First-principles data

| Crystal | Symmetry | Case | Theory | Remark | Result | experiment |
|---|---|---|---|---|---|---|
| Pd<sub>2</sub>LaSbAs | P4/nmm | - | r²SCAN | - | average interband contribution to Im(ε) in the 800–2500 nm range 34 | - |
| Zn<sub>3</sub>CdSeTe<sub>3</sub> | Amm2 | - | r²SCAN | - | softest optical mode frequency at q = 0 (negative if unstable) 31.65 cm⁻¹; lattice thermal conductivity at 300 K, averaged over x, y and z 4.329 W/mK; directionally averaged lattice thermal conductivity at 300 K without isotope scattering 4.431 W/mK | - |
| BiVO<sub>4</sub> (bismuth orthovanadate) | C2 | - | r²SCAN | - | band gap pressure coefficient -25.9 meV/GPa; computed volumetric deformation potential of the energy gap 0.56 eV; computed rate of change of the minimum vertical gap with the natural logarithm of volume 0.42 eV; bulk modulus 21.5 GPa | BiVO4 (C2/c): bulk modulus = 150 GPa |
| MnFeNi4 | C2/m | - | r²SCAN | - | E<sub>f</sub> -0.09 eV per atom | - |
| Tc<sub>4</sub>Si<sub>7</sub> | P-4c2 | - | r²SCAN shifted to the HSE06 gap | - | ordinary-ray index of refraction at a wavelength of 589 nm 5.65; refractive index for 589 nm light polarised parallel to the c-axis 6.14 | - |
| SnPd<sub>2</sub>Se<sub>3</sub> | P-3m1 | - | r²SCAN | - | DOS at the Fermi level 0.74 per eV per atom | - |
| Co<sub>2</sub>Ta<sub>3</sub>Zr | Fmm2 | - | r²SCAN | - | volume 15.9 Å3/atom | - |
| AlAgSiO<sub>4</sub> | I-4 | electrons as charge carriers | r²SCAN + SOC | - | thermoelectric power (TEP) at 600 K with doping of 1e+18 per cubic centimetre -486 μV K⁻¹; thermoelectric power (TEP) at 600 K with doping of 1e+19 per cubic centimetre -290 μV K⁻¹; thermoelectric power (TEP) at 600 K with doping of 1e+20 per cubic centimetre -118 μV K⁻¹ | - |
| Sc<sub>3</sub>Cd<sub>3</sub>As<sub>3</sub>SeS<sub>2</sub> | Cm | - | SCAN | - | computed bandgap 1.76 eV | - |
| Ca<sub>4</sub>NF<sub>5</sub> | Immm | - | r²SCAN | - | shear modulus 42.4 GPa; elastic modulus 106 GPa; Poisson coefficient 0.26; crystallographic density D<sub>x</sub> 3.00 g/cm3; bulk modulus 72.1 GPa; elastic anisotropy (universal index) 0.46 | - |
| BaTe (barium monotelluride) | P6<sub>3</sub>/mmc | Sm replacing Ba (SmBa), at the chemical potential limit most favorable to the defect | r²SCAN+rVV10 with HSE06 band edges | further charges may be stable | formation energy for E<sub>F</sub> in the middle of the band gap 0.02 eV | - |
| hexagonal Tb3CuSiSe7 | P63 | Mg at the Cu position | HSE | 4f levels left out | (+/0) defect level above the top of the valence band 2.32 eV; donor ionization energy (+/0) 0.03 eV | - |